With DFT-PBEsol, we obtain for tetragonal Y$_{2}$SbTe (space group P4/mmm, tetragonal) a density of electronic states g(E) within roughly 0.2 eV on either side of the Fermi level of 0.374 states/eV per atom, an average v$_{F}$ of 7.220 10⁵ m/s, a Hill-averaged shear modulus G$_{H}$ of 37.71 GPa, a Hill Young's modulus E$_{H}$ of 95.48 GPa, a second-order elastic constant C$_{11}$ of 115.0 GPa and a second-order elastic constant C$_{12}$ of 73.74 GPa.
Calculations on monoclinic Ti$_{2}$HfAlN$_{4}$ (space group P2/m, monoclinic) (same cell size and shape as ScHfTi$_{2}$N$_{4}$) with DFT-PBEsol yield a density of electronic states g(E) within roughly 0.2 eV on either side of the Fermi level of 0.408 states/eV per atom.